Sb2Te2Se (space group R3m) was studied in r2SCAN + spin-orbit coupling (remark: The undoped crystal's own electrons and holes change the coefficient by 10 μV/K or more up to 10¹⁸ per cm³ at 300 K, up to 10¹⁹ at 600 K and up to 10²⁰ at 900 K, and the second set's often at heavier doping and lower temperature too. Those values hang on the gap, and on giving electrons and holes the same relaxation time. r2SCAN usually makes a gap too narrow. HSE06 gives these bands a gap of 0.28 eV), where its undoped carriers of each sign (300 K) equals 1.3e+17 per cm³, its undoped carriers of each sign (600 K) equals 3.3e+18 per cm³ and its undoped carriers of each sign (900 K) equals 1.7e+19 per cm³. AuAsTe (space group Pca2_1) was studied in HSE06 + spin-orbit coupling, where its undoped carriers of each sign (600 K) equals 5.6e+16 per cm³ and its undoped carriers of each sign (900 K) equals 1.3e+18 per cm³. Within HSE06 + spin-orbit coupling, Ba4P2O (space group Cmce) is found to have a undoped carriers of each sign (900 K) of 6.7e+15 per cm³. Ca5As3F (space group I4/mcm) was studied in r2SCAN + spin-orbit coupling, where its undoped carriers of each sign (600 K) equals 2.7e+14 per cm³ and its undoped carriers of each sign (900 K) equals 3.8e+16 per cm³. Within r2SCAN + spin-orbit coupling, TiRhAs (space group Pnma) (remark: The undoped crystal's own electrons and holes change the coefficient by 10 μV/K or more up to 10²¹ per cm³ at 300 K, up to 10²¹ at 600 K and up to 10²¹ at 900 K, and the second set's often at heavier doping and lower temperature too. Those values hang on the overlap, and on giving electrons and holes the same relaxation time. r2SCAN can close a real gap. HSE06 gives these bands no gap) is found to have a undoped carriers of each sign (300 K) of 1.7e+20 per cm³, a undoped carriers of each sign (600 K) of 3.6e+20 per cm³ and a undoped carriers of each sign (900 K) of 6.7e+20 per cm³. Within r2SCAN + spin-orbit coupling, Cu6TaNbS8 (space group P-4m2) is found to have a undoped carriers of each sign (900 K) of 3.2e+15 per cm³. wurtz-stannite AgCd2GaSe4 (space group Pmn21) was studied in HSE06 + spin-orbit coupling, where its undoped carriers of each sign (900 K) equals 2.4e+15 per cm³. Within r2SCAN + spin-orbit coupling, Ag3VO4 (space group C2/c) (remark: The undoped crystal's own electrons and holes change the coefficient by 10 μV/K or more up to 10¹⁸ per cm³ at 900 K, and the second set's often at heavier doping and lower temperature too. Those values hang on the gap, and on giving electrons and holes the same relaxation time. r2SCAN usually makes a gap too narrow. HSE06 gives these bands a gap of 2.03 eV) is found to have a undoped carriers of each sign (600 K) of 4.5e+15 per cm³ and a undoped carriers of each sign (900 K) of 3.4e+17 per cm³.